crystal; symmetry; functional; phonon mean free path at which the normalized cumulative κ_L reaches 0.5 (BTE with HSE06, T = 300 K) [nm]; four-phonon scattering rate normalized to the total rate for heat-carrying phonons at 300 K (BTE at the HSE06 level) [%]
tetragonal CaCuF4; I4/mcm; DFT-HSE06; 22.1; 10.0